DFT results

crystal, space group, system, functional, remark, result
bixbyite In2O3, Ia-3, Mo on In's site next to interstitial H, DFT-r2SCAN, -, transition level above valence band (+4/+3) 0.78 eV; transition level above valence band (+3/+2) 1.39 eV
LiNbO3-type MgTiO3, R3c, interstitial O, r2SCAN with HSE06 band edges, further charges may be stable, transition level above valence band (+3/+1) 0.96 eV; transition level below conduction band (+3/+1) 4.15 eV; transition level above valence band (+1/0) 1.52 eV; transition level below conduction band (+1/0) 3.59 eV; transition level above valence band (0/-2) 2.97 eV; transition level below conduction band (0/-2) 2.14 eV
Bi2P4O13, C2/c, "O vacancy, site 8f at 0.11 0.49 0.39", r2SCAN with HSE06 band edges, -, transition level above valence band (+2/0) 3.00 eV; transition level below conduction band (+2/0) 3.33 eV; transition level above valence band (0/-1) 4.94 eV; transition level below conduction band (0/-1) 1.39 eV; transition level above valence band (-1/-2) 6.07 eV; transition level below conduction band (-1/-2) 0.26 eV
monoclinic ZrO₂, "P2₁/c, monoclinic", Si_Zr defect, PBE0, -, transition level above valence band (+1/0) 1.15 eV; transition level above valence band (0/-1) 5.12 eV
Li7 Nb1 O6, "R3, rhombohedral", "vanadium incorporated on the Li sublattice, Wyckoff site 9b, x = 0.01, y = 0.39, z = 0.46", r2SCAN with HSE06 band edges, "The perfect crystal gains by a distortion that a defect or a carrier set off in another calculation, so it is probably unstable at 0 K, and these numbers are for the undistorted form", transition level above valence band (+1/0) 4.16 eV; transition level above valence band (0/-1) 4.83 eV
Co3 O6 Y1, "C2/m, monoclinic", Co_Y defect, r2SCAN with HSE06 band edges, further charges may be stable, transition level above valence band (-1/-2) 3.72 eV; transition level below conduction band (-1/-2) 0.45 eV
SrCuScSe3, P21/m, Mg on Cu's site, DFT-HSE06, -, transition level above valence band (+1/0) 1.27 eV; transition level below conduction band (+1/0) 0.03 eV
TiSn2O4, P42/mbc, "N on O's site, site 8h at 0.1 0.62 0", r2SCAN with HSE06 band edges, further charges may be stable, transition level above valence band (0/-1) 0.30 eV; transition level below conduction band (0/-1) 1.66 eV
wurtzite AlN, -, N_Al defect, r2SCAN with HSE06 band edges, further charges may be stable, transition level above valence band (+2/+1) 1.28 eV; transition level below conduction band (+2/+1) 4.32 eV; transition level above valence band (+1/0) 2.49 eV; transition level below conduction band (+1/0) 3.11 eV; transition level above valence band (0/-1) 2.78 eV; transition level below conduction band (0/-1) 2.82 eV
ordered Cd₀.₅Zn₀.₅GeP₂, "I-4, tetragonal", C_P defect, r2SCAN with HSE06 band edges, -, transition level above valence band (0/-1) 0.03 eV; transition level below conduction band (0/-1) 1.82 eV
yttrium gallium garnet (Y₃Ga₅O₁₂), -, "Si_Ga defect, on the 24d position, fractional coordinates 0.38, 0, 0.25", r2SCAN with HSE06 band edges, -, transition level above valence band (+1/0) 5.32 eV; transition level below conduction band (+1/0) 0.03 eV
hexagonal GaN, -, B_Ga-Sc_Ga associate, DFT-HSE06, -, transition level above valence band (+1/0) 0.38 eV; transition level below conduction band (+1/0) 2.82 eV
Bi1 Ir1 S1, "P2₁3, cubic", F_S defect, r2SCAN with HSE06 band edges, -, transition level above valence band (+1/0) 1.17 eV; transition level below conduction band (+1/0) 0.23 eV; transition level above valence band (0/-1) 1.21 eV; transition level below conduction band (0/-1) 0.19 eV
rutile SnO₂, "P4₂/mnm, tetragonal", Cuᵢ defect, DD-RSH-CAM, -, transition level above valence band (+3/+2) 0.30 eV; transition level below conduction band (+3/+2) 3.84 eV
orthorhombic MgGeN2, Pna21, "N vacancy, site 4a at 0.1 0.14 0.41", DD-RSH-CAM, -, transition level above valence band (0/-1) 4.02 eV; transition level below conduction band (0/-1) 0.84 eV
C-type Sc₂O₃, -, Mg_Sc-Va_Sc associate, PBE0, -, transition level above valence band (0/-1) 1.77 eV
Ag2 Mg1 S4 Sn1, "P-42m, tetragonal", Va_S defect, r2SCAN with HSE06 band edges, -, transition level above valence band (+2/0) 0.44 eV; transition level below conduction band (+2/0) 1.15 eV
ordered ZnTe₀.₅Se₀.₅, "P-4m2, tetragonal", Te_Zn defect, r2SCAN+rVV10 with HSE06 band edges, -, transition level above valence band (+2/+1) 0.15 eV; transition level below conduction band (+2/+1) 1.84 eV; transition level above valence band (+1/0) 0.57 eV; transition level below conduction band (+1/0) 1.42 eV; transition level above valence band (0/-1) 1.45 eV; transition level below conduction band (0/-1) 0.53 eV
Ag1 Al1 Mg2 Se4, "I-42m, tetragonal", Va_Al defect, r2SCAN+rVV10 with HSE06 band edges, further charges may be stable, transition level above valence band (+2/+1) 0.00 eV; transition level below conduction band (+2/+1) 2.90 eV; transition level above valence band (+1/0) 0.95 eV; transition level below conduction band (+1/0) 1.96 eV; transition level above valence band (0/-1) 1.37 eV; transition level below conduction band (0/-1) 1.54 eV
Ga5P3Se3, Pmm2, "C on P's site, site 1c at 0.5 0 0.75", DFT-HSE06, -, transition level above valence band (0/-1) 0.08 eV; transition level below conduction band (0/-1) 1.51 eV
ordered CdTe₀.₇₅Se₀.₂₅, "P-43m, cubic", Se_Cd defect, r2SCAN+rVV10 with HSE06 band edges, -, transition level above valence band (+1/0) 0.19 eV; transition level below conduction band (+1/0) 1.25 eV; transition level above valence band (0/-2) 1.35 eV; transition level below conduction band (0/-2) 0.09 eV
tetragonal perovskite BaTiO₃, -, Zr_Ba defect, DFT-HSE06, "further charges may be stable; By its imaginary polar vibration the perfect crystal would distort at 0 K, and these numbers are for the undistorted form", transition level above valence band (+2/+1) 3.26 eV; transition level below conduction band (+2/+1) 0.09 eV
gittinsite (CaZrSi₂O₇), -, Va_Si defect, r2SCAN with HSE06 band edges, -, transition level above valence band (+3/+2) 1.51 eV; transition level below conduction band (+3/+2) 5.08 eV; transition level above valence band (+2/+1) 1.94 eV; transition level below conduction band (+2/+1) 4.65 eV; transition level above valence band (+1/0) 2.25 eV; transition level below conduction band (+1/0) 4.35 eV
F5 Rh1 Zn1, "C2/c, monoclinic", Znᵢ defect, r2SCAN with HSE06 band edges, further charges may be stable, transition level above valence band (+2/+1) 1.90 eV; transition level below conduction band (+2/+1) 1.33 eV